According to SCAN, Ba2SeTe (Pmmn, no. 59) has a formation energy from the elements of -2.18 eV atom⁻¹.